As7 In8 Sb1 in F-43m, no. 216 / r²SCAN+rVV10 / elastic tensor component C11: 80.9 GPa / elastic tensor component C12: 45.9 GPa / elastic tensor component C44: 36.6 GPa
Mo3PdN in Cmmm / r²SCAN / elastic tensor component C44: 126 GPa / elastic tensor component C55: 127 GPa / elastic tensor component C66: 103 GPa
Fe6 Sc12 Sn1 in Im-3, no. 204 / r²SCAN / elastic tensor component C11: 112 GPa / elastic tensor component C12: 49.8 GPa / elastic tensor component C44: 38.4 GPa
BaCu2P4 in Fddd / r²SCAN / elastic tensor component C11: 155 GPa / elastic tensor component C12: 42.2 GPa / elastic tensor component C13: 44.6 GPa / elastic tensor component C22: 141 GPa / elastic tensor component C23: 57.7 GPa / elastic tensor component C33: 143 GPa
O6 Te1 Zn3 in C2/c, no. 15 / r²SCAN / elastic tensor component C44: 66.9 GPa / elastic tensor component C55: 47.4 GPa / elastic tensor component C66: 48.6 GPa / elastic tensor component C15: -22.3 GPa / elastic tensor component C25: 0.0 GPa / elastic tensor component C35: -2.3 GPa
C10H10CdCl4N2 in C2/c, no. 15 / r²SCAN+rVV10 / elastic tensor component C44: 3.1 GPa / elastic tensor component C55: 23.8 GPa / elastic tensor component C66: 4.5 GPa / elastic tensor component C15: 14.4 GPa / elastic tensor component C25: 3.6 GPa / elastic tensor component C35: 17.8 GPa
Fe1 Ge2 Sr1 in P21/m, no. 11 / r²SCAN / elastic tensor component C11: 104 GPa / elastic tensor component C12: 41.6 GPa / elastic tensor component C13: 38.8 GPa / elastic tensor component C22: 102 GPa / elastic tensor component C23: 53.4 GPa / elastic tensor component C33: 90.5 GPa
ZrF4·3H2O in P21/c, no. 14 / r²SCAN+rVV10 / elastic tensor component C11: 99.9 GPa / elastic tensor component C12: 20.2 GPa / elastic tensor component C13: 22.1 GPa / elastic tensor component C22: 47.4 GPa / elastic tensor component C23: 29.8 GPa / elastic tensor component C33: 58.2 GPa
F6 Rb1 Sb1 in R-3, no. 148 / r²SCAN / elastic tensor component C11: 38.6 GPa / elastic tensor component C12: 11.0 GPa / elastic tensor component C13: 5.7 GPa / elastic tensor component C33: 36.0 GPa / elastic tensor component C44: 5.8 GPa / elastic tensor component C14: 0.2 GPa
Hf1 O4 Zn2 in C2/m, no. 12 / r²SCAN / elastic tensor component C11: 149 GPa / elastic tensor component C12: 75.8 GPa / elastic tensor component C13: 119 GPa / elastic tensor component C22: 296 GPa / elastic tensor component C23: 111 GPa / elastic tensor component C33: 201 GPa
C13H16N4O3 in P-1, no. 2 / r²SCAN+rVV10 / elastic tensor component C45: 3.7 GPa / elastic tensor component C46: 2.8 GPa / elastic tensor component C56: -0.1 GPa
Ti4VCo3 in Pmmm / r²SCAN / elastic tensor component C44: 73.6 GPa / elastic tensor component C55: 77.7 GPa / elastic tensor component C66: 80.5 GPa
TaV4W5 in P4/mmm / r²SCAN / elastic tensor component C11: 376 GPa / elastic tensor component C12: 194 GPa / elastic tensor component C13: 199 GPa / elastic tensor component C33: 382 GPa / elastic tensor component C44: 45.2 GPa / elastic tensor component C66: 47.6 GPa
O7 Sc2 Ti2 in C2/m, no. 12 / r²SCAN / elastic tensor component C11: 285 GPa / elastic tensor component C12: 121 GPa / elastic tensor component C13: 114 GPa / elastic tensor component C22: 180 GPa / elastic tensor component C23: 105 GPa / elastic tensor component C33: 218 GPa
Ga1 La1 Se2 in Pm, no. 6 / r²SCAN+rVV10 / elastic tensor component C46: -0.2 GPa
Pt1 Si1 Sn2 Sr1 in I4mm, no. 107 / r²SCAN / elastic tensor component C11: 122 GPa / elastic tensor component C12: 46.7 GPa / elastic tensor component C13: 61.3 GPa / elastic tensor component C33: 127 GPa / elastic tensor component C44: 41.0 GPa / elastic tensor component C66: 34.3 GPa